compound; symmetry; functional; result
W2Co intermetallic; I4/mcm, tetragonal; MACE-MPA-0 (machine-learned potential); volume per atom 14.0 Å^3/atom
MnAu4 intermetallic; I4/m, tetragonal; PET-OMat-S (machine-learned potential); lowest optical-branch frequency at the BZ center (negative for an imaginary mode) 57.98 cm-1